Q: What does HSE06 hybrid DFT give for tetragonal AlBP2 (space group I-42d, #122)?
A: The cell volume is 249.3 Å³, the number of formula units Z is 4 and the volume per atom is 15.58 Å³.

Task: estimate the rev-vdW-DF2 result for orthorhombic SiH3Br (space group Cmc21, #36).
Answer: cell volume 345.2 Å³ and number of formula units Z 4

Task: estimate the r2SCAN meta-GGA result for monoclinic Li2CdCoN2 (space group Cm, #8) (remark: doubtful: a missing or small moment may come from starting with too little spin, or none).
Answer: cell volume 134.9 Å³, number of formula units Z 2 and volume per atom 11.24 Å³

Task: estimate the PET-OMat-S (machine-learned potential) result for KHfTe2 (space group R3m).
Answer: cell volume (hexagonal axes) 379.3 Å³ and number of atoms in the cell 12

Task: estimate the SevenNet-0 (machine-learned potential) result for Sc2RuPd (space group P4/mmm).
Answer: cell volume 69.34 Å³ and number of formula units Z 1

Task: estimate the HSE06 hybrid DFT result for Ta3Cu (space group P4/mmm).
Answer: cell volume 66.39 Å³ and number of atoms in the cell 4

Q: What does GFN1-xTB (tight binding) give for monoclinic AlIn2Ga3P6 (space group Cm, #8)?
A: The cell volume is 558.0 Å³, the number of formula units Z is 2 and the volume per atom is 23.25 Å³.

Q: What does PBEsol+D3(BJ) give for BaN2 (space group I4/mmm)?
A: The cell volume (Z = 2) is 104.8 Å³.

Task: estimate the DFT-LDA result for hexagonal Ag3Cu (space group P63/mmc, #194).
Answer: cell volume 119.1 Å³ and number of atoms in the cell 8

Q: What does r2SCAN meta-GGA give for cubic NaBiF6 (space group Fm-3m, #225)?
A: The cell volume is 622.1 Å³ and the number of atoms in the cell is 32.

Q: What does r2SCAN meta-GGA give for orthorhombic SrZn4Ga2 (space group Cmmm, #65)?
A: The cell volume is 257.2 Å³ and the number of formula units Z is 2.

Q: What does r2SCAN meta-GGA give for orthorhombic CaIrB (space group Cmce, #64)?
A: The cell volume is 430.3 Å³ and the number of formula units Z is 8.